Calculated properties

Within r2SCAN, Al3Fe2Si (Fd-3m) is found to have a net magnetic moment of 0.00 μB per formula unit.

Within r2SCAN, Ti3MnFe4Co4AlSi3 (Fm-3m) is found to have a net moment of 6.00 μB per formula unit.